With DFT (r2SCAN), we obtain for Ni3Ca2Ge2 (space group C2/m) an energy above the convex hull of 70 meV/atom, a crystal binding energy relative to isolated atoms of 4.14 eV/atom, a total DOS at the Fermi energy of 0.45 per eV per atom, a γ_bare of 7.35 mJ/(mol K²) and a ρ_calc of 5.40 g/cm³.
Calculations on Pt12Ga3Sb (space group P4/mmm) with DFT (r2SCAN) yield an energy above the convex hull of 23 meV/atom, a crystal binding energy relative to isolated atoms of 5.35 eV/atom, a total DOS at the Fermi energy of 0.44 per eV per atom, a γ_bare of 16.6 mJ/(mol K²), a ρ_calc of 18.08 g/cm³ and an energy of formation including the spin-orbit interaction of -0.370 eV/atom.
With DFT (r2SCAN), we obtain for BiZn2Ca5 (space group I4/mcm) an energy above the convex hull of 17 meV/atom, a crystal binding energy relative to isolated atoms of 2.41 eV/atom, a total DOS at the Fermi energy of 0.69 per eV per atom, a γ_bare of 12.96 mJ/(mol K²), a ρ_calc of 3.72 g/cm³ and an energy of formation including the spin-orbit interaction of -0.450 eV/atom.
With DFT (r2SCAN), we obtain for Ga9Ni2Sr (space group P6/mmm) an energy above the convex hull of 86 meV/atom, a crystal binding energy relative to isolated atoms of 3.36 eV/atom, a total DOS at the Fermi energy of 0.34 per eV per atom, a γ_bare of 9.6 mJ/(mol K²) and a ρ_calc of 6.57 g/cm³.
With DFT (r2SCAN), we obtain for GdRu2 (space group P63/mmc) an energy above the convex hull of 0.0 meV/atom, a crystal binding energy relative to isolated atoms of 5.79 eV/atom, a total DOS at the Fermi energy of 0.97 per eV per atom, a γ_bare of 6.84 mJ/(mol K²) and a ρ_calc of 11.11 g/cm³.
Calculations on RhSc3 (space group Immm) with DFT (r2SCAN) yield an energy above the convex hull of 32 meV/atom, a crystal binding energy relative to isolated atoms of 4.91 eV/atom, a total DOS at the Fermi energy of 0.85 per eV per atom, a γ_bare of 7.96 mJ/(mol K²) and a ρ_calc of 4.83 g/cm³.
With DFT (r2SCAN), we obtain for Ni2Zr3Si4 (space group C2/m) an energy above the convex hull of 27 meV/atom, a crystal binding energy relative to isolated atoms of 5.88 eV/atom, a total DOS at the Fermi energy of 0.36 per eV per atom, a γ_bare of 7.65 mJ/(mol K²) and a ρ_calc of 6.06 g/cm³.
Calculations on In4NiLa (space group Cmcm) with DFT (r2SCAN) yield an energy above the convex hull of 0.0 meV/atom, a crystal binding energy relative to isolated atoms of 3.52 eV/atom, a total DOS at the Fermi energy of 0.37 per eV per atom, a γ_bare of 5.28 mJ/(mol K²) and a ρ_calc of 7.91 g/cm³.
Calculations on Fe4CaGe6 (space group I-42m) with DFT (r2SCAN) yield an energy above the convex hull of 132 meV/atom, a crystal binding energy relative to isolated atoms of 4.06 eV/atom, a total DOS at the Fermi energy of 0.40 per eV per atom, a γ_bare of 10.3 mJ/(mol K²) and a ρ_calc of 6.70 g/cm³.
Calculations on ScCrRh6 (space group P4/mmm) with DFT (r2SCAN) yield an energy above the convex hull of 17 meV/atom, a crystal binding energy relative to isolated atoms of 5.40 eV/atom, a total DOS at the Fermi energy of 0.91 per eV per atom, a γ_bare of 17.20 mJ/(mol K²) and a ρ_calc of 10.46 g/cm³.
Calculations on IrRhYB2 (space group I-4m2) with DFT (r2SCAN) yield an energy above the convex hull of 54 meV/atom, a crystal binding energy relative to isolated atoms of 6.59 eV/atom, a total DOS at the Fermi energy of 0.25 per eV per atom, a γ_bare of 2.90 mJ/(mol K²), a ρ_calc of 9.71 g/cm³ and an energy of formation including the spin-orbit interaction of -0.766 eV/atom.
With r2SCAN+rVV10, we obtain for Ra5IrBr5 (space group C2/m) an energy above the convex hull of 100 meV/atom, a crystal binding energy relative to isolated atoms of 3.77 eV/atom, a total DOS at the Fermi energy of 0.22 per eV per atom, a γ_bare of 5.7 mJ/(mol K²) and a ρ_calc of 5.91 g/cm³.
Calculations on Bi4Pt3Ce3 (space group I-43d) with r2SCAN+rVV10 yield an energy above the convex hull of 9 meV/atom, a crystal binding energy relative to isolated atoms of 5.12 eV/atom, a total DOS at the Fermi energy of 1.01 per eV per atom, a γ_bare of 23.9 mJ/(mol K²), a ρ_calc of 12.13 g/cm³ and an energy of formation including the spin-orbit interaction of -0.923 eV/atom. Experiment gives Bi4Pt3Ce3 (I-43d) a Sommerfeld coefficient of 9 mJ/(mol K²) (single crystal, small-gap semiconductor, from extrinsic carriers, specific heat).
With DFT (r2SCAN), we obtain for HT-TiTbGe an energy above the convex hull of 0.0 meV/atom, a total DOS at the Fermi energy of 0.45 per eV per atom, a γ_bare of 3.18 mJ/(mol K²), a ρ_calc of 7.28 g/cm³ and a total magnetic moment without the 4f contribution of 1.89 μB per formula unit.
With DFT (r2SCAN), we obtain for Au3Ni2Hf3 (space group P-62m) an energy above the convex hull of 1 meV/atom, a crystal binding energy relative to isolated atoms of 5.42 eV/atom, a total DOS at the Fermi energy of 0.60 per eV per atom, a γ_bare of 11.36 mJ/(mol K²), a ρ_calc of 15.17 g/cm³ and an energy of formation including the spin-orbit interaction of -0.616 eV/atom.
With DFT (r2SCAN), we obtain for Al4GaZn4 (space group I4/mmm) an energy above the convex hull of 59 meV/atom, a crystal binding energy relative to isolated atoms of 2.51 eV/atom, a total DOS at the Fermi energy of 0.36 per eV per atom, a γ_bare of 7.65 mJ/(mol K²) and a ρ_calc of 5.23 g/cm³.
Calculations on BiAuEuCa (space group F-43m) with r2SCAN+rVV10 yield an energy above the convex hull of 44 meV/atom, a crystal binding energy relative to isolated atoms of 3.69 eV/atom, a total DOS at the Fermi energy of 0.06 per eV per atom, a γ_bare of 0.60 mJ/(mol K²), a ρ_calc of 8.96 g/cm³ and an energy of formation including the spin-orbit interaction of -0.931 eV/atom.
Calculations on InAuRh2 (space group Fm-3m) with DFT (r2SCAN) yield an energy above the convex hull of 101 meV/atom, a crystal binding energy relative to isolated atoms of 4.34 eV/atom, a total DOS at the Fermi energy of 1.02 per eV per atom, a γ_bare of 9.64 mJ/(mol K²), a ρ_calc of 13.34 g/cm³ and an energy of formation including the spin-orbit interaction of -0.176 eV/atom.
With DFT (r2SCAN), we obtain for Pt2PdNb (space group Pmmn) an energy above the convex hull of 0.0 meV/atom, a crystal binding energy relative to isolated atoms of 6.16 eV/atom, a total DOS at the Fermi energy of 0.45 per eV per atom, a γ_bare of 4.24 mJ/(mol K²), a ρ_calc of 15.79 g/cm³ and an energy of formation including the spin-orbit interaction of -0.668 eV/atom.
With DFT (r2SCAN), we obtain for YTa2Pd9 (space group P4/mmm) an energy above the convex hull of 77 meV/atom, a crystal binding energy relative to isolated atoms of 5.29 eV/atom, a total DOS at the Fermi energy of 0.83 per eV per atom, a γ_bare of 23.5 mJ/(mol K²), a ρ_calc of 12.29 g/cm³ and an energy of formation including the spin-orbit interaction of -0.549 eV/atom.
Calculations on BiTi2Se6 (space group C2/m) with r2SCAN+rVV10 yield an energy above the convex hull of 92 meV/atom, a crystal binding energy relative to isolated atoms of 4.08 eV/atom, a total DOS at the Fermi energy of 0.36 per eV per atom, a γ_bare of 7.74 mJ/(mol K²), a ρ_calc of 5.82 g/cm³ and an energy of formation including the spin-orbit interaction of -0.871 eV/atom.
With DFT (r2SCAN), we obtain for Cu7O20Te2S2 (space group P-1) an energy above the convex hull of 153 meV/atom, a crystal binding energy relative to isolated atoms of 3.88 eV/atom, a total DOS at the Fermi energy of 0.19 per eV per atom, a γ_bare of 14.0 mJ/(mol K²), a ρ_calc of 4.64 g/cm³ and an energy of formation including the spin-orbit interaction of -0.830 eV/atom.
Calculations on Ni8HfSc3 (space group R3m) with DFT (r2SCAN) yield an energy above the convex hull of 11 meV/atom, a crystal binding energy relative to isolated atoms of 5.12 eV/atom, a total DOS at the Fermi energy of 0.78 per eV per atom, a γ_bare of 22.1 mJ/(mol K²), a ρ_calc of 8.09 g/cm³ and an energy of formation including the spin-orbit interaction of -0.481 eV/atom.
Calculations on Ca2AgZn3Ge4 (space group P-4m2) with DFT (r2SCAN) yield an energy above the convex hull of 40 meV/atom, a crystal binding energy relative to isolated atoms of 3.04 eV/atom, a total DOS at the Fermi energy of 0.25 per eV per atom, a γ_bare of 6.0 mJ/(mol K²) and a ρ_calc of 5.75 g/cm³.